Calculated properties

When tetragonal V7Si (I4/mmm) is calculated with LAK, the cell volume V (Z = 2) is 218.8 Å³.

We ran GGA-PBE on rhombohedral RuRh (R-3m) and found that its cell volume V (hexagonal axes, 6 atoms) is 83.45 Å³.

When tetragonal PrIrSi (P4/nmm) is calculated with PET-OMat-S (machine-learned potential), the volume of the unit cell (6 atoms) is 126.3 Å³.

When orthorhombic Y2MnGe4O12 (Cmme) is calculated with r2SCAN+U, the unit cell volume is 981.9 Å³ and the number of atoms in the cell is 76.

When monoclinic RbPbH2 (C2) is calculated with LDA, the cell volume V is 423.9 Å³ and the number of atoms in the cell is 16.

We ran GGA-PBEsol on orthorhombic Ga2Al2As3Sb (Cmm2) and found that its unit cell volume is 387.5 Å³ and its number of formula units Z is 2.

When orthorhombic ZrNb2N3 (Immm) is calculated with PET-MAD-S 1.6 (machine-learned potential), the unit-cell volume (12 atoms) is 135.8 Å³.

When orthorhombic MgPb2S3 (Immm) is calculated with MACE-MPA-0 (machine-learned potential), the volume of the conventional unit cell (Z = 2) is 288.9 Å³.